First-principles data

| compound | symmetry | functional | remark | result |
|---|---|---|---|---|
| PtNi2Ge4 | R-3m | optPBE-vdW | - | volume of the unit cell (hexagonal axes) 338.1 Å³; number of atoms in the cell 21 |
| Cd₂SiTe₄ | I-42m | r2SCAN | - | volume of the unit cell 485.6 Å³; number of formula units Z 2 |
| SrPb₅Se₆ | C2/m | r2SCAN+rVV10 | - | volume of the unit cell (24 atoms) 702.0 Å³ |
| marcasite-type RuSb₂ | Pnnm | B3LYP | - | volume of the unit cell 133.6 Å³; number of formula units Z 2 |
| Ag₂CdGeS₄ | I-42m | PBEsol | - | volume of the unit cell 356.7 Å³; number of formula units Z 2 |
| Ti₅MoBi₂ | I4/mmm | r2SCAN | - | volume of the unit cell 293.6 Å³; number of atoms in the cell 16 |
| LaBiAl₂O₆ | Imm2 | PBEsol | - | volume of the unit cell (Z = 2) 215.9 Å³ |
| GaAlSb₂ | R3m | r2SCAN | - | volume of the unit cell (hexagonal axes) 350.6 Å³; number of formula units Z 3 |
| ZnSnN2 | F-43m | PBEsol | - | volume of the unit cell 878.1 Å³; number of formula units Z 16 |
| V₃RuPd₄ | Pmmm | r2SCAN | - | volume of the unit cell (Z = 1) 113.8 Å³; volume per atom 14.23 Å³ |
| ZrCdMg2 | P4/mmm | r2SCAN | - | volume of the unit cell 85.28 Å³; number of atoms in the cell 4; volume per atom 21.32 Å³ |
| InGa₇Al₂As₂Sb₈ | Pm | PBEsol | - | volume of the unit cell 561.7 Å³; number of formula units Z 1 |
| YGaSe₂ | Pm | MACE-MPA-0 (machine-learned potential) | - | volume of the unit cell 92.05 Å³; number of formula units Z 1; volume per atom 23.01 Å³ |
| MgAlCrO4 | Imma | HSE06 | - | volume of the unit cell (Z = 4) 276.1 Å³ |
| Ba₃(BO₃)P | P6₃/mmc | PBE | - | volume of the unit cell 362.9 Å³; number of atoms in the cell 16; volume per atom 22.68 Å³ |
| MnRh₆SiAs₃ | P-6m2 | r2SCAN | - | volume of the unit cell (11 atoms) 161.9 Å³; volume per atom 14.72 Å³ |
| ScTiPbN | P-3m1 | PET-MAD-S 1.6 (machine-learned potential) | - | volume of the unit cell 129.9 Å³; number of atoms in the cell 8 |
| Sn3Ge2Si | Cm | r2SCAN | - | volume of the unit cell (Z = 2) 337.4 Å³; volume per atom 28.12 Å³ |
| SnSi₃ | P-4m2 | PBEsol | - | volume of the unit cell 92.91 Å³; number of formula units Z 1; volume per atom 23.23 Å³ |
| CoAgSn₂ | Pmn2₁ | PBEsol | - | volume of the unit cell 147.2 Å³; number of atoms in the cell 8; volume per atom 18.40 Å³ |
| Se | Pm-3m | revPBE+D3(BJ) | - | volume of the unit cell 21.28 Å³; number of atoms in the cell 1 |
| HSF | P2₁2₁2₁ | r2SCAN+D3(BJ) | doubtful: it relaxed to a cell whose proportions differ from the given one's by over 8% | volume of the unit cell (Z = 4) 143.2 Å³ |
| N-Nb2O5 | C2/m | r2SCAN | - | volume of the unit cell 1584 Å³; number of formula units Z 16; volume per atom 14.14 Å³ |
| MgCd₂HgSe₄ | Cm | AM05 | - | volume of the unit cell 460.9 Å³; number of formula units Z 2; volume per atom 28.80 Å³ |
| GaAl4P2As3 | I-4m2 | r2SCAN | - | volume of the unit cell 437.3 Å³; number of atoms in the cell 20 |
| RbFeSe₂ | I-4m2 | r2SCAN+rVV10 | - | volume of the unit cell (8 atoms) 213.6 Å³; volume per atom 26.70 Å³ |
| rock-salt LiBr | Fm-3m | PET-OMat (a learned potential that was trained on PBE), at its own relaxed structure and not DFT's | - | volume of the unit cell 167.1 Å³; number of formula units Z 4 |
| Co₂NiGe₆ | P-3m1 | LDA | - | volume of the unit cell 129.9 Å³; number of atoms in the cell 9 |
| Sc₃Cu₂In | P4/mmm | PBEsol | - | volume of the unit cell 109.5 Å³; number of atoms in the cell 6; volume per atom 18.24 Å³ |
| Sr2HfSnO6 | Fm-3m | r2SCAN | - | volume of the unit cell (Z = 4) 546.3 Å³ |
| LaTaO4 | P-4m2 | PBE | - | volume of the unit cell 76.46 Å³; number of formula units Z 1 |
| InGaSbAs | Pmm2 | PBE | - | volume of the unit cell 119.4 Å³; number of formula units Z 1; volume per atom 29.85 Å³ |